Computed values

When Hf₂Pt₉Sb (P4/mmm) is calculated with r²SCAN, the CIELAB lightness L* is 80, the redness (a*) is -1, the b* value is -1 and the C* is 2.
We ran r²SCAN on HfNiP (P6₃/mmc) and found that its CIELAB lightness L* is 70, its redness (a*) is 0.00, its b* value is -1 and its C* is 1.
When CaMg2In3 (P63/mmc) is calculated with r²SCAN, the CIELAB lightness L* is 91, the redness (a*) is 1, the b* value is 1 and the C* is 2.
When Y₂Mo₂Si₂C (C2/m) is calculated with r²SCAN, the CIELAB lightness L* is 76, the redness (a*) is -2, the b* value is 2 and the C* is 3.
We ran r²SCAN on Ca₂CuAu₃Ge₄ (P-4m2) and found that its CIELAB lightness L* is 73, its redness (a*) is 12, its b* value is 6 and its C* is 13.
When BaMgCuGe₂ (I-4m2) is calculated with r²SCAN, the CIELAB lightness L* is 73, the redness (a*) is -1, the b* value is 1 and the C* is 1.
When MgPd₅In₂ (I4/mmm) is calculated with r²SCAN, the CIELAB lightness L* is 80, the redness (a*) is 3, the b* value is 7 and the C* is 7.
When PtZr₆N₄ (Cmcm) is calculated with r²SCAN, the CIELAB lightness L* is 81, the redness (a*) is 0.00, the b* value is 8 and the C* is 8.
When SrPd₄Sn₂ (P4₂/mnm) is calculated with r²SCAN, the CIELAB lightness L* is 80, the redness (a*) is 1, the b* value is 5 and the C* is 5.
When Pd₅Pt₂Ga₃ (C2/m) is calculated with r²SCAN, the CIELAB lightness L* is 81, the redness (a*) is 1, the b* value is 3 and the C* is 3.
When Ti₂NbSe₆ (C2/m) is calculated with r2SCAN+rVV10, the CIELAB lightness L* is 60, the redness (a*) is 18, the b* value is 5 and the C* is 18.
When SrLa₂YS₄ (P2/m) is calculated with r²SCAN, the CIELAB lightness L* is 58, the redness (a*) is 5, the b* value is 29 and the C* is 29.